Simulation summary

r2SCAN+SOC predicts that AgBiOS (space group P4/nmm) has an energy separation of the spin-split valence bands of 0.00 meV, a spin-splitting coefficient α$_{VB}$ of 0.00 eV Å, a spin splitting of the conduction band of 0.00 meV and a k-linear conduction-band spin-splitting coefficient of 0.00 eV Å.

r2SCAN+rVV10 gives MgCdSn$_2$As$_4$ (space group I$\bar{4}$) a calculated VBM–CBM gap of 0.5 eV.